DFT results

At the DFT-r2SCAN level, Sn5MnV2Si in C2, no. 5 (biaxially strained by +3.6% in the (001) plane) shows a longest Mn bond length in the first coordination shell of 3.276 Å and a perpendicular strain ε_⊥ along the (001) normal of -3.281 %.